First-principles data

monoclinic Ca8Mg2Ag (space group #12) by DFT (r2SCAN) → Drude plasma energy ħΩ_p 3.23 eV, RMS Fermi velocity 3.57 ×10⁵ m/s, product of resistivity and mean free path 18.7 ×10⁻¹⁶ Ω m², min. plasma freq. 3.10 eV, ωp,max 3.37 eV, resistivity–mean free path product along the best axis 18.0 ×10⁻¹⁶ Ω m²
UOCl4 (space group I4/m) by r2SCAN+rVV10 → effective mass of holes in the a–b plane 2.8 m0, hole effective mass along the c axis 3.2 m0
orthorhombic Mg2ScPN4 (space group #31) by DFT (r2SCAN) → principal component of the electric field gradient at the magnesium site -0.85 ×10²¹ V/m², η of the EFG at Mg 0.89, Mg quadrupolar coupling constant CQ (absolute value) 4.11 MHz, highest pure quadrupole resonance frequency of magnesium 1.11 MHz, principal component of the electric field gradient at the scandium site 4.02 ×10²¹ V/m², η of the EFG at Sc 0.91
tetragonal MgTaBi (space group #129) by DFT (r2SCAN) → calculated band-gap energy 0.00 eV
orthorhombic VWMo2Si8 (space group #35) by PET-OMat-S (machine-learned potential) → polycrystalline shear modulus in the Voigt-Reuss-Hill approximation 152.2 GPa, Young's modulus (Voigt–Reuss–Hill average) 363.3 GPa, Poisson's ratio (Hill) 0.194, polycrystalline longitudinal sound velocity 7.731 km s⁻¹, transverse wave speed cT in a polycrystalline solid 4.765 km s⁻¹, ΘD (elastic) 658.1 K
Zr(CO3)2 (space group P-1) by r2SCAN+rVV10 → atomic volume 12.3 Å³/atom
InOCl/ZrNI bilayer by r2SCAN+rVV10 (remark: unreliable, as it has next to no gap) → interfacial binding energy (Eb) 10.8 meV Å⁻², interfacial distance 3.50 Å
orthorhombic Mn3Fe5 (space group #65) by DFT (r2SCAN) → spectral position of the reflectivity minimum 420 nm, reflectivity at the dip wavelength 52 %
NiSi2 (space group Fm-3m), Cu substituting for Si, 1 in 32 by PET-OMat-S (machine-learned potential) → substitution energy -0.45 eV
trigonal TlMnScF6 (space group #149) by hybrid DFT (HSE06) → maximum absolute site-projected moment within Mn spheres 4.29 μ_B
trigonal Ge3P4 (space group #159) by N12 → E_f 0.14 eV/atom
monoclinic FeNi4Ga (space group #12) by DFT (r2SCAN) → highest spin moment in any atom-centred sphere 3.08 μ_B
monoclinic Sr4SeS3 (space group #12), vacancy on the selenium sublattice (V_Se) by r2SCAN+rVV10 with HSE06 band edges (remark: further charges may be stable) → (2+/1+) CTL above the VBM 1.49 eV, (2+/1+) CTL below the CBM 1.79 eV, (1+/0) CTL above the VBM 2.76 eV, (1+/0) CTL below the CBM 0.51 eV
trigonal Hg3ZnSe2Te2 (space group #156) by MACE-MPA-0+D3(BJ) (machine-learned potential) → E_f -0.22 eV/atom
CaAgZnAl2 (space group Imm2), on the lattice of SrAgZnAl2 by DFT (PBEsol) → ⟨dNN⟩ 2.716 Å, mean bond length between the Ca site and its 16 nearest neighbours 3.421 Å
tetragonal Zr2PdZn (space group #123) by DFT (r2SCAN) → volume-specific absorption cross-section σ_abs/V of a small sphere in H₂O (400–700 nm) 20 μm²/μm³, volume-specific absorption cross-section σ_abs/V of a small sphere in H₂O (700–1350 nm) 4.9 μm²/μm³